DFT results

CoAc₅Se₄ in R-3m / PBEsol / volume of the conventional unit cell (hexagonal axes, 30 atoms) 893.4 Å³ / volume per atom 29.78 Å³
H₄InNF₄ in I4/mcm / LDA / volume of the unit cell 399.7 Å³ / number of atoms in the cell 40
SnSi₂N₄ in Imma / GFN1-xTB (tight binding) / volume of the unit cell (28 atoms) 270.4 Å³
MoCu₂O₃ in P2₁/m / r2SCAN / volume of the conventional unit cell (72 atoms) 918.7 Å³
Sm-type lithium / MEAM (force field) / cell volume V (hexagonal axes, 9 atoms) 191.3 Å³
Ta2NiS5 in Cmcm / PBE / conventional cell volume (32 atoms) 708.5 Å³
copper (Cu) / PBE / unit-cell volume 48.09 Å³ / number of atoms in the cell 4
ZnHfP in P2₁/m / r2SCAN+rVV10 / cell volume V 1309 Å³ / number of atoms in the cell 78
Mo₆WTa₂ in C2/m / r2SCAN / cell volume V 290.1 Å³ / number of atoms in the cell 18 / volume per atom 16.12 Å³
delafossite silver indium oxide / PET-OMat-S+D3(BJ) (machine-learned potential) / unit cell volume (hexagonal axes, Z = 3) 179.9 Å³
Ta5Mo3 in P4/mmm / PBEsol / unit cell volume 132.9 Å³ / number of atoms in the cell 8
Zr₄SrSe₈ in R-3m / r2SCAN+rVV10 / unit cell volume (hexagonal axes) 1081 Å³ / number of formula units Z 3
Pt₄ZrHf₃ in Pm / r2SCAN / unit cell volume 150.1 Å³ / number of formula units Z 1
aluminum oxyiodide (AlOI) in Pca2₁ / r2SCAN+rVV10 / volume of the conventional unit cell 271.3 Å³ / number of atoms in the cell 12
Sb₄S₅ in P2₁ / r2SCAN+rVV10 / cell volume (18 atoms) 525.4 Å³
Al₂In in I4/mmm / PBEsol / unit-cell volume (Z = 2) 116.5 Å³
BiBa₃AsS₈ in P3m1 / PET-OMat-S (machine-learned potential) / volume of the conventional unit cell 384.4 Å³ / number of atoms in the cell 13 / volume per atom 29.57 Å³
Ti₂HgPbO₆ in R3 / r2SCAN / unit cell volume (hexagonal axes, 30 atoms) 358.5 Å³
BaIrSi3 in I4mm / r2SCAN / unit cell volume (10 atoms) 193.9 Å³
NbTiCN in P3m1 / PET-OMAD-S (machine-learned potential) / cell volume (4 atoms) 41.89 Å³
Pb₅S₂Se₂Te in I4mm / PBEsol / unit cell volume 569.0 Å³ / number of formula units Z 2 / volume per atom 28.45 Å³
ScNaRb₂Br₆ in Fm-3m / r2SCAN+rVV10 / unit cell volume (40 atoms) 1287 Å³
In₇Ba₂Ge in P-4m2 / r2SCAN / unit-cell volume 296.8 Å³ / number of formula units Z 1
SrCaTe4 in P4/nbm / HSE06 / volume of the unit cell 397.1 Å³ / number of formula units Z 2